Simulation summary

r²SCAN run on tetragonal Ag2BaO2 (space group I4_1/amd) finished: total magnetic moment per atom = 0.00 μ_B/atom
PBEsol+DMFT at 600 K, paramagnetic run on scacchite (manganese dichloride) (space group R-3m), double counting: following, kelvin: 600 finished: paramagnetic bandgap Eg calculated with DMFT = 5.3 eV, largest dynamically screened local magnetic moment along a single axis in the paramagnetic phase (DMFT) = 4.9 μB, maximum instantaneous local moment along a single axis (DMFT) = 4.87 μB
r²SCAN run on tetragonal WOsLiO6 (space group P4_2nm) finished: density = 8.10 g cm⁻³, atomisation energy per atom = 5.70 eV/atom
r²SCAN run on AgF2 (space group Cmmm) finished: total magnetic moment per atom = 0.00 μ_B/atom
r²SCAN run on monoclinic Cr2ScKO8 (space group C2/m) finished: total magnetic moment per atom = 0.00 μ_B/atom
r²SCAN run on orthorhombic Cs2SiSb2 (space group Ibam) finished: high-frequency relative permittivity = 6.35
PBE+D3(BJ) run on monoclinic AsP (space group C2), freestanding sheet, 1 layer finished: cleaving energy = 0.62 J m-2
r²SCAN+rVV10 run on trigonal Be4CaBaAs4 (space group P-3m1) finished: volume = 18.9 A^3/atom
r²SCAN+rVV10 run on hexagonal RbSe (space group P-62m) finished: formation energy per atom = -1.10 eV/atom
WC run on L12 ScAl3 (space group Pm-3m), +1.6% biaxial strain in the (111) plane finished: calculated electronic band gap = 0.00 eV
GGA-PBE run on monoclinic GdRb3F6 (space group P2_1/c) finished: density = 3.93 g cm⁻³, E_hull (compound itself excluded from the hull) = -42 meV per atom, atomisation energy per atom = 4.57 eV/atom
r²SCAN run on trigonal Fe3Rb2Si2O9 (space group P-3m1) (remark: the magnetic order is undecided) finished: total magnetic moment per atom = 0.00 μ_B/atom
r²SCAN run on MoTe2, sheet, two layers, turned 180°, Te over a hollow finished: electron affinity χ = 3.85 eV
r²SCANh run on rhombohedral sodium hexafluoroarsenate(V) finished: calculated electronic band gap = 8.04 eV
GGA-PBEsol run on rhombohedral ZnCS3 (space group R-3c) finished: Debye temperature derived from elastic moduli = 366.2 K
r²SCAN+rVV10 run on monoclinic SnPbS2 (space group P2_1/m) finished: static dielectric constant = 32.3
r²SCAN run on NaPdAg (space group F-43m) finished: formation energy per atom = 0.20 eV/atom
r²SCAN+rVV10 run on monoclinic TiNa2O3 (space group C2/c) finished: volume = 13.1 A^3/atom
DD-RSH-CAM with spin-orbit coupling run on trigonal Cd2OF2 (space group P-3m1) finished: calculated electronic band gap = 3.65 eV
r²SCAN+D4 run on orthorhombic AuTe2Br (space group Cmcm) finished: formation energy per atom = -0.12 eV/atom
r²SCAN run on CsCl-type PtSc, (111) face finished: surface energy per unit area = 1.46 J m-2
HSE06@PBE run on akimotoite (MgSiO3) (space group R-3) finished: calculated electronic band gap = 8.00 eV; vs experimental value: MgSiO3 (enstatite, Pbca): band gap = 8.8 eV (300 K, normal-incidence specular reflectance)
r²SCAN, of the electrons alone, at long wavelengths run on LiIn2Te3I (space group Cm) finished: birefringence = 0.187, refractive index n = 2.522
r²SCAN run on hexagonal AuCaSb (space group P6_3/mmc) finished: total DOS at the Fermi energy = 0.035 per eV per atom